orthorhombic Ba3Te2S (space group Immm); r2SCAN+rVV10; theoretical least direct gap with spin-orbit coupling: 2.05 eV
orthorhombic SnCa2; r2SCAN meta-GGA; theoretical least direct gap with spin-orbit coupling: 0.30 eV; vs experiment: band gap = 0.9 eV (298 K, from conductivity slope or optical absorption edge, not stated which)
rhombohedral UPa3Na3N8 (space group R-3m); r2SCAN meta-GGA; theoretical least direct gap with spin-orbit coupling: 1.40 eV
trigonal LaPbRbCl6 (space group P-31c); r2SCAN+rVV10; theoretical least direct gap with spin-orbit coupling: 4.21 eV
PtTe2F (space group C2/m); r2SCAN+rVV10; theoretical least direct gap with spin-orbit coupling: 0.27 eV
defect chalcopyrite Ga2HgTe4 (space group I-4); r2SCAN+rVV10; theoretical least direct gap with spin-orbit coupling: 0.88 eV
CsRb2Ag3Sb2 (space group R-3m); r2SCAN+rVV10; theoretical least direct gap with spin-orbit coupling: 1.43 eV
triclinic W3ZnK4O12 (space group P-1); r2SCAN meta-GGA; theoretical least direct gap with spin-orbit coupling: 5.01 eV
CsTl2IF2 (space group P21/m); r2SCAN+rVV10; theoretical least direct gap with spin-orbit coupling: 3.17 eV
tetragonal Au4RbCsP2 (space group I-4m2); r2SCAN+rVV10; theoretical least direct gap with spin-orbit coupling: 0.96 eV
SnNS (space group P21/c); r2SCAN+rVV10; theoretical least direct gap with spin-orbit coupling: 1.63 eV
orthorhombic MgAcH5 (space group Cmcm); r2SCAN meta-GGA; theoretical least direct gap with spin-orbit coupling: 2.41 eV